[r2SCAN] La2GeN (Cmcm): C44 = 41.3 GPa, C55 = 56.0 GPa, C66 = 45.7 GPa
[r2SCAN] AgCrSnSe4 (Imma): C44 = 33.6 GPa, C55 = 32.2 GPa, C66 = 14.9 GPa
[r2SCAN+U] NiAuO2 (P63/mmc): C11 = 197 GPa, C12 = 126 GPa, C13 = 122 GPa, C33 = 510 GPa, C44 = 36.4 GPa
[r2SCAN] Zr3NbCo8 (R3m): C11 = 287 GPa, C12 = 128 GPa, C13 = 110 GPa, C33 = 305 GPa, C44 = 69.9 GPa, C14 = -21.3 GPa
[r2SCAN] NbCo6Al5 (Cmmm): C11 = 341 GPa, C12 = 67.2 GPa, C13 = 118 GPa, C22 = 344 GPa, C23 = 110 GPa, C33 = 335 GPa
[r2SCAN+U] CaV4O8 (C2/m): C44 = 23.1 GPa, C55 = 22.7 GPa, C66 = 84.1 GPa, C15 = -4.7 GPa, C25 = 11.3 GPa, C35 = 3.0 GPa
[r2SCAN and HSE06] AgFeS2 (I-42d): C11 = 86.1 GPa, C12 = 61.2 GPa, C13 = 58.1 GPa, C33 = 75.3 GPa, C44 = 19.3 GPa, C66 = 21.6 GPa
[r2SCAN] ZnWO4 (P21/c): C11 = 258 GPa, C12 = 130 GPa, C13 = 136 GPa, C22 = 236 GPa, C23 = 170 GPa, C33 = 329 GPa
[r2SCAN] Y2In3Ge3 (Pmmm): C44 = 29.3 GPa, C55 = 24.4 GPa, C66 = 28.2 GPa
[r2SCAN] ScB3O6 (C2): C44 = 8.6 GPa, C55 = 20.6 GPa, C66 = 81.9 GPa, C15 = -20.9 GPa, C25 = -17.2 GPa, C35 = -51.8 GPa
[r2SCAN] KMgCl3 (P4/mbm): C11 = 56.4 GPa, C12 = 19.2 GPa, C13 = 26.4 GPa, C33 = 65.3 GPa, C44 = 21.4 GPa, C66 = 22.6 GPa
[r2SCAN] La2IrIn (Cmcm): C44 = 17.4 GPa, C55 = 21.3 GPa, C66 = 27.4 GPa
[r2SCAN] Nb5Cr4Fe (P4/mmm): C11 = 327 GPa, C12 = 115 GPa, C13 = 109 GPa, C33 = 317 GPa, C44 = 40.0 GPa, C66 = 44.7 GPa
[r2SCAN] MgRhGa2 (P21/c): C46 = 4.4 GPa
[r2SCAN] Sr2MgWO6 (Fm-3m): C11 = 264 GPa, C12 = 86.4 GPa, C44 = 96.7 GPa
[r2SCAN] Ca2LaTaN4 (Pmn21): C44 = 56.3 GPa, C55 = 58.3 GPa, C66 = 20.8 GPa